monoclinic Fe-Co compound FeCo2 in C2/m by r²SCAN with spin–orbit coupling -> magnetocrystalline anisotropy constant 0.28 MJ/m³, MAE 0.020 meV per magnetic atom, anisotropy field 0.31 T, magnetic hardness parameter 0.26, theoretical (BH)_max 485 kJ/m³, spin contribution to the magnetization 2.29 T
orthorhombic Hf-Mn-Co compound Hf6MnCo5 in Cmmm by r²SCAN with spin–orbit coupling -> magnetocrystalline anisotropy constant 0.50 MJ/m³, MAE 0.12 meV per magnetic atom, anisotropy field 4.8 T, magnetic hardness parameter 3.03, theoretical (BH)_max 14 kJ/m³, spin contribution to the magnetization 0.26 T